Simulation summary

Compound & Symmetry & Theory & Remark & Result \\
\hline
Li2Be2CTe & P4mm & PET-OMat-S (machine-learned potential) & doubtful: it relaxed to a cell whose proportions differ from the given one's by over 8% & volume of the unit cell (6 atoms) 76.81 Å³; volume per atom 12.80 Å³ \\
Mg₇Ga & #225 & r2SCAN+D3(BJ)+SOC & - & unit cell volume (32 atoms) 672.0 Å³ \\
CuMgGe₃N₅ & #4 & r²SCAN & - & cell volume 229.8 Å³; number of formula units Z 2 \\
CdHg₃STe₃ & #25 & r²SCAN & - & cell volume 263.7 Å³; number of formula units Z 1; volume per atom 32.96 Å³ \\
Cu₂B₂SeS₃ & #5 & r²SCAN & - & unit cell volume 235.4 Å³; number of atoms in the cell 16 \\
Y₃Ru₂In & #123 & PET-MAD-S 1.6 (machine-learned potential) & - & unit cell volume 130.4 Å³; number of atoms in the cell 6 \\
MnRe₃Al₂ & #38 & MACE-MPA-0 (machine-learned potential) & - & volume of the conventional unit cell (12 atoms) 166.1 Å³ \\
Pb₄SSe₂Te & #8 & MACE-MPA-0 (machine-learned potential) & - & unit cell volume 492.5 Å³; number of atoms in the cell 16 \\
AuInSn & #10 & r2SCAN+SOC & - & volume of the unit cell 138.4 Å³; number of formula units Z 2 \\
La₂Y₂TeSe₃At₄ & #8 & PET-MAD-S 1.6+D3(BJ) (machine-learned potential) & - & cell volume 896.5 Å³; number of formula units Z 2 \\
K2Cd2F2BrCl3 & Pm & r²SCAN & - & volume of the unit cell (10 atoms) 270.9 Å³ \\
NbCoGe & P4/nmm & r²SCAN & - & volume of the conventional unit cell 84.66 Å³; number of atoms in the cell 6 \\